formula  symmetry  case  functional  remark  result
ε-vanadium oxyphosphate  Cc  -  DFT (r2SCAN)  -  energy separation between the two highest valence bands 0.17 eV
monoclinic C2H12O4S  P21/c  -  r²SCAN+rVV10  -  G 5.6 GPa; elastic modulus 14.6 GPa; Poisson ratio 0.30; density 1.37 g/cm3; bulk modulus 11.8 GPa; Ranganathan–Ostoja-Starzewski anisotropy index 1.3
trigonal Ta2Ti2Cu3  P3m1  -  WC  doubtful: it includes the strain energy of another functional's geometry  formation energy from the elements -0.03 eV per atom
trigonal MgZnNiTi3O9  P3  at a temperature of 600 K  r²SCAN+U  -  wavenumber below which modes carry 50% of the heat in a polycrystal with 100 nm grains 86 cm^-1; wavenumber below which modes carry 90% of the heat in a polycrystal with 100 nm grains 251 cm^-1
tetragonal ZrNiAs2  P4/nmm  -  hybrid DFT (HSE06)  -  calculated band gap 0.00 eV
monoclinic CaSnS3  P21/c  -  r²SCAN+rVV10  -  volume per atom 25.7 Å3/atom
Heusler Cu2ZrAl  Fm-3m  -  DFT (r2SCAN)  -  phonon energy ħω below which 50% of the resistivity ρ(77 K) arises 8.1 meV
monoclinic MnAuSe4  P2/m  -  DFT (r2SCAN)  -  near-Fermi-level density of states (DOS, window half-width ≈ 0.4 eV) 0.382 states/eV per atom; spin polarisation in the vicinity of the Fermi level -15.04 %; largest atomic spin magnetic moment 2.944 μB
Li2Ca5F12  C2/m  -  DFT (r2SCAN)  -  number of electrons in occupied 2p states per F atom 5.8; normalized first moment of the occupied F 2p projected density of states about the VBM -1.64 eV
orthorhombic VMoAs2  Pmc21  -  DFT (r2SCAN)  -  number of electrons in occupied 3d states per V atom 3.9; occupied V 3d band center relative to the Fermi level -2.03 eV; number of electrons in occupied 4d states per Mo atom 5.4; occupied Mo 4d band center relative to the Fermi level -2.71 eV; number of electrons in occupied 4s states per As atom 1.6; occupied As 4s band center relative to the Fermi level -11.80 eV
tetragonal SrCa2NSb  P4/mmm  -  DFT (PBEsol)  -  G_VRH 48.16 GPa; modulus of elasticity (Hill average) 113.1 GPa; c11 124.2 GPa; c12 33.17 GPa; c13 19.82 GPa
rhombohedral Cu2MoCl6  R-3  under biaxial strain of -1.5% in the (0001) plane  DFT (LDA)  -  near-Fermi-level density of states (DOS, window half-width ≈ 0.2 eV) 0.462 states/eV per atom; spin polarisation in the vicinity of the Fermi level 99.97 %; largest atomic spin magnetic moment 1.632 μB